Calculated properties

PBEsol predicts that PtNi$_2$CuAl$_4$ (space group Pmmm, no. 47) has an electronic density of states near the Fermi level (within about 0.4 eV) of 0.323 states/eV per atom.
r2SCAN gives IrAu$_5$Zn$_6$ (space group C2/m, no. 12) an electronic density of states at the Fermi level N(E$_F$) of 0.27 per eV per atom.